DFT results

## a-Hf29.1Y5.1O65.8
r2SCAN+rVV10 results
remark: a learned potential made the glass
ε_∞: 4.33
ε(0): 20.1

## a-Li3.3O65Ge31.7
r2SCAN+rVV10 results
remark: a learned potential made the glass; the cells have voids
ε_∞: 2.63
ε(0): 6.34

## amorphous Si58Ca37Al5 oxynitride with 44% N
r2SCAN+rVV10 results
remark: a learned potential made the glass
ε_∞: 3.26
ε(0): 10.4

## amorphous Si51Y25La18Zr6 oxide
r2SCAN+rVV10 results
remark: a learned potential made the glass
ε_∞: 3.15
ε(0): 12.5

## amorphous germanium-arsenic-selenium (16 at.% Ge, 17 at.% As and 67 at.% Se)
r2SCAN+rVV10 results
remark: a learned potential made the glass
ε_∞: 6.97
ε(0): 9.92

## amorphous Zn50In39Sn11 oxide
r2SCAN+rVV10 results
remark: a learned potential made the glass
ε_∞: 4.40
ε(0): 14.0

## a-B15.9Si13.7Y13.3O28.5N28.5
r2SCAN+rVV10 results
remark: a learned potential made the glass
ε_∞: 3.69
ε(0): 10.9

## a-Zn29.4Ga16.5O54.1
r2SCAN+rVV10 results
remark: a learned potential made the glass
ε_∞: 3.92
ε(0): 13.5

## a-Si26.1La8.7O65.2
r2SCAN+rVV10 results
remark: a learned potential made the glass
ε_∞: 2.69
ε(0): 8.20

## a-Hf20.4Y10.7Ta3.5O65.5
r2SCAN+rVV10 results
remark: a learned potential made the glass
ε_∞: 4.23
ε(0): 19.8